According to r2SCAN, Ti5CrGa2 in P-4m2 has a mean Ti Bader volume of 13.1 Å^3, a mean Cr Bader volume of 16.9 Å^3 and a mean Ga Bader volume of 22.1 Å^3.

At the r2SCAN level, Sc4SiAsS2 in P2/m shows a CIELAB lightness L* of 69, an a* value of 0.00, a CIE b* of 5 and a chroma C* of 5.

According to r2SCAN, CdAu2SnS4 in C2/m has an enthalpy of formation of -0.4 eV/atom.

At the vdW-DF-cx level, tetragonal SrCuO2 (+6.75% shear deformation between [110] and [001]) shows a lowest optical-branch frequency at the BZ center (negative for an imaginary mode) of 134.7 1/cm.

At the r2SCAN level, Sr3Al2Sn3 in Cmcm shows a mean Bader effective charge QB of Sr of 1.32 e, a mean Bader effective charge QB of Al of 0.59 e and a mean Bader effective charge QB of Sn of -1.72 e.

According to r2SCAN, BaPtGa6 in P4/mmm has a N(EF) with SOC of 0.28 per eV per atom.

At the r2SCAN level, YOS in Cmce shows a highest phonon frequency ω_max of 572 1/cm, a mean phonon frequency of 278 1/cm, a Debye temperature from the mean lattice vibrational frequency of 533 K, a maximum phonon gap of 32 1/cm, a zero-point energy (ZPE) of 51.7 meV atom⁻¹ and an isochoric specific heat capacity (298 K) of 0.461 kJ/(kg K).

According to r2SCAN, BaNiPdSn2 in I-4m2 has a ħω_p (intraband, unscreened) of 4.48 eV, a smallest principal Drude plasma energy ħω_p of 4.04 eV, a lowest plasmon energy of 11.11 eV, an absorptance averaged over the solar spectrum in the opaque limit of 46 %, a visible light transmittance of a 10 nm film of 33 % and a bandwidth of hyperbolic dispersion of 0.00 eV.

According to r2SCAN, V2RhGe in P2_1/m has a mean Bader effective charge QB of V of 0.80 e, a mean Bader effective charge QB of Rh of -1.08 e and a mean Bader effective charge QB of Ge of -0.52 e.

At the Boltzmann equation in PET-MAD, on a structure that the potential relaxed and DFT didn't, with Na's mass set to 6.9 level, Na2TaNbO4 in P-6m2 (temperature: 300, mass of: Na, mass: 6.9) shows a MLIP-BTE ⟨κl⟩ at 300 K with one element assigned a different mass of 33.01 W/mK, a lattice thermal conductivity along the most conductive direction at 300 K from the Boltzmann transport equation (machine-learned potential, atomic mass of one element changed) of 47.13 W/mK, a lattice thermal conductivity along the least conductive direction at 300 K (BTE, machine-learned potential, atomic mass of one element changed) of 4.75 W/mK, a lattice thermal conductivity anisotropy ratio κ_max/κ_min at 300 K (BTE, machine-learned potential, one element's mass changed) of 9.92, a MLIP-BTE mean phonon thermal conductivity κph at 300 K with no isotopic disorder and the atomic mass of one element replaced of 33.03 W/mK and an average fractional linewidth Γ/ω at T = 300 K from the ML-potential phonon BTE with a fictitious mass for one atomic species of 0.70 %.

According to r2SCAN, ZnIn2S4 in I-42m has a C11 of 55.8 GPa, a C12 of 34.1 GPa, a C13 of 30.4 GPa, a C33 of 53.7 GPa, a C44 of 30.0 GPa and a C66 of 35.0 GPa.

At the r2SCAN+rVV10 level, Fm-3m TaN(100) on I4/mmm K2UO4(001) (remark: this method failed a lab check: work of separation) shows a work of separation of 1.05 J m⁻².

According to r2SCAN+rVV10, C6H4BF3N2Se in P-1 has a formation energy relative to the convex hull of 264 meV atom⁻¹, an atomization energy per atom of 5.18 eV/atom and a crystallographic density Dx of 2.19 g/cm³.

At the r2SCAN level, Ba2La2Ge4O13 in C2/c shows a computed VBM–CBM gap of 4.5 eV.

At the r2SCAN+rVV10 level, WMoTe3Se in P3m1 shows a C11 of 149 GPa, a C12 of 32.4 GPa, a C13 of 11.5 GPa, a C33 of 45.6 GPa, a C44 of 17.9 GPa and a C14 of 0.0 GPa.

According to PET-OMat-S (machine-learned potential), PdAuAg2Sn6 in P2 (remark: doubtful: it relaxed to a cell whose proportions differ from the given one's by over 8%) has a mean atomic volume of 24 Å3/atom.

According to r2SCAN+rVV10 and r2SCAN, AgInGeSe4 in I-4 has a C11 of 52.2 GPa, a C12 of 28.7 GPa, a C13 of 30.5 GPa, a C33 of 50.7 GPa, a C44 of 24.8 GPa and a C66 of 28.1 GPa.

According to r2SCAN shifted to the HSE06 gap, Ca2ZnCrN4 in Pmn2_1 has a computed E_onset − Eg of 0.21 eV, a direct-transition absorption onset at α = 10 × 10⁴ cm⁻¹ of 2.94 eV, a 589 nm absorption coefficient due to k-conserving transitions of 0.00 per μm and a maximum theoretical PV efficiency for a 0.5-micrometer-thick absorber (direct absorption only) of 16.9 %.

At the r2SCAN level, the (11-20) facet of Ca3IrIn3Sn2 in P-62m (terminated by 2 In over IrSn2) shows an E_vac − EF of 4.4 eV.

According to r2SCAN, Hf2PtAl3 in P6_3/mmc has a bulk modulus K of 154 GPa.

At the r2SCAN level, PbSnSSe in Cm shows a mean atomic volume of 28 Å3/atom.

According to r2SCAN, a Hf-on-Ti substitution (HfTi) (site 2 of 2) in TiSiC2 in R3m (site fraction 1/8) has a length of lattice vector a of 3.197 Å, a unit cell dimension c of 32.16 Å, an average distance from the dopant site to its 4 nearest neighbors of 2.116 Å and a change in average atomic volume of 1.315 %.

According to r2SCAN with spin–orbit coupling, KTi2Cl6 in C2/m has a spin part of the magnetisation of 0.14 T.

According to r2SCAN, NiRh6Ir2 in P-1 has a nickel 3d occupation number per atom of 8.7, a Ni 3d-band center vs. EF (occupied states) of -2.16 eV, a rhodium 4d occupation number per atom of 8.2, a Rh 4d-band center vs. EF (occupied states) of -3.21 eV, an iridium 5d occupation number per atom of 7.8 and an Ir 5d-band center vs. EF (occupied states) of -3.75 eV.

At the DSH level, InGa3Te3Se in P3m1 (+1.5% biaxial strain in the (0001) plane, other dimensions held) shows a computed smallest valence-to-conduction band gap at the same k-point of 1.289 eV.

At the r2SCAN level, Nb3Mo3SnGe in R3 shows a modulus of rigidity of 107 GPa, a tensile modulus of 275 GPa, a negative ratio of transverse to axial strain of 0.28, a crystallographic density Dx of 9.41 g/cm³, a bulk modulus B of 210 GPa and a universal anisotropy index (5G_V/GR + KV/KR − 6) of 0.16.

According to r2SCAN, LaPd4Se2 in P42/mnm has a mean Bader effective charge QB of La of 1.69 e, a mean Bader effective charge QB of Pd of -0.13 e and a mean Bader effective charge QB of Se of -0.59 e.

According to r2SCAN+rVV10, C4H12AlLi in P2_1/c has an EFG Vzz (Li) of 0.087 ×10²¹ V/m², a Li quadrupolar asymmetry parameter ηQ of 0.79, a magnitude of CQ(Li) of 0.084 MHz, a Li NQR frequency ν_NQR (highest line) of 0.046 MHz, an EFG Vzz (Al) of 0.84 ×10²¹ V/m² and an Al quadrupolar asymmetry parameter ηQ of 0.43.

According to r2SCAN+U, Co2O(PO4) in I4_1/amd (remark: without LO-TO splitting) has a highest optical phonon frequency at Γ of 1038 1/cm.

At the r2SCAN level, Sc4FeGa12 in Im-3m shows a C11 of 167 GPa, a C12 of 54.3 GPa and a C44 of 47.4 GPa.

According to r2SCAN+U, BaLa2Co3O9 in Cm has a mean atomic volume of 12 Å3/atom.

At the r2SCAN level, LaMg2AgAu4 in R-3m shows a magnitude of CQ(Mg) of 8.87 MHz, a Mg NQR frequency ν_NQR (highest line) of 2.66 MHz and an Ag quadrupolar asymmetry parameter ηQ of 0.00.